First-principles data

With DFT-r2SCAN, we obtain for Mg4ZnS5 (R3m, rhombohedral) a volume of the conventional unit cell (hexagonal axes) of 658.6 Å³ and a number of formula units Z of 3.
Calculations on AgSbOS (P4/nmm, tetragonal) with r2SCAN+D3(BJ) yield a volume of the conventional unit cell of 132.2 Å³ and a number of formula units Z of 2.
Calculations on Ni8AgAu3 (P-6m2, hexagonal) with PET-OMat-S (machine-learned potential) yield a volume of the conventional unit cell (12 atoms) of 161.1 Å³ and a volume per atom of 13.42 Å³.
With r2SCAN+rVV10, we obtain for HfCuNi (I4mm, tetragonal) a volume of the conventional unit cell (Z = 2) of 85.19 Å³.
Calculations on ScRh2B2 (P31, trigonal) with DFT-r2SCAN yield a volume of the conventional unit cell of 176.1 Å³ and a number of atoms in the cell of 15.
Calculations on famatinite Cu3SbS4 (I-42m) with HSE06+D3 yield a volume of the conventional unit cell of 300.3 Å³, a number of atoms in the cell of 16 and a volume per atom of 18.77 Å³.
With PET-OMat-S (machine-learned potential), we obtain for beta-SnF2 (P212121) a volume of the conventional unit cell (12 atoms) of 232.9 Å³.
With r2SCAN-L, we obtain for Ta2NbPt (P4/mmm) a volume of the conventional unit cell (Z = 1) of 69.14 Å³ and a volume per atom of 17.28 Å³.
Calculations on CsNa2Sb (Fm-3m, cubic) with DFT-r2SCAN yield a volume of the conventional unit cell (Z = 4) of 525.8 Å³ and a volume per atom of 32.86 Å³.
With DFT-r2SCAN, we obtain for Re7CoN2 (C2/m) a volume of the conventional unit cell of 498.8 Å³ and a number of atoms in the cell of 40.
Calculations on Cd3Zn2Te5 (I-4m2, tetragonal) with Stillinger-Weber (force field) yield a volume of the conventional unit cell of 632.3 Å³, a number of formula units Z of 2 and a volume per atom of 31.61 Å³.
Calculations on Sc2GeTe (P-6m2) with r2SCAN+rVV10 yield a volume of the conventional unit cell of 94.68 Å³, a number of atoms in the cell of 4 and a volume per atom of 23.67 Å³.
With r2SCAN+U, we obtain for LiWMoO3(PO4)2 (Cm) a volume of the conventional unit cell (Z = 2) of 395.2 Å³.
With DFT-HSE06, we obtain for KAlAs4 (Pnma) a volume of the conventional unit cell (Z = 4) of 624.2 Å³ and a volume per atom of 26.01 Å³.
With DFT-r2SCAN, we obtain for GeSi7 (Pm, monoclinic) a volume of the conventional unit cell of 163.1 Å³ and a number of formula units Z of 1.
Calculations on InAlGa2AsSb3 (Pm, monoclinic) with PET-MAD-S 1.6 (machine-learned potential) yield a volume of the conventional unit cell of 231.2 Å³ and a number of atoms in the cell of 8.
With MACE-MPA-0 (machine-learned potential), we obtain for gold monosulfide (AuS) (Fm-3m, cubic) a volume of the conventional unit cell of 146.5 Å³, a number of atoms in the cell of 8 and a volume per atom of 18.31 Å³.
Calculations on VFeCoBe (R-3m, rhombohedral) with DFT-r2SCAN yield a volume of the conventional unit cell (hexagonal axes) of 240.7 Å³, a number of formula units Z of 6 and a volume per atom of 10.03 Å³.
Calculations on RuIr3Pt2Ni2Si8 (Cm, monoclinic) with N12 yield a volume of the conventional unit cell (Z = 2) of 417.0 Å³.
With DFT-r2SCAN, we obtain for Fe6ZnSi (P4/mmm, tetragonal) a volume of the conventional unit cell of 93.57 Å³ and a number of atoms in the cell of 8.
Calculations on ScPtCuSn (F-43m, cubic) with PET-OMat-S (machine-learned potential) yield a volume of the conventional unit cell of 276.9 Å³, a number of atoms in the cell of 16 and a volume per atom of 17.30 Å³.
With DFT-r2SCAN, we obtain for Ti6P2O (C2/m, monoclinic) a volume of the conventional unit cell (Z = 2) of 248.0 Å³ and a volume per atom of 13.78 Å³.
With DFT-PBEsol, we obtain for LaAu2Cd2 (Fmmm, orthorhombic) a volume of the conventional unit cell of 454.3 Å³, a number of atoms in the cell of 20 and a volume per atom of 22.72 Å³.
Calculations on Mg3PCl3 (Pm-3m, cubic) with r2SCAN+rVV10 yield a volume of the conventional unit cell (Z = 1) of 140.1 Å³ and a volume per atom of 20.02 Å³.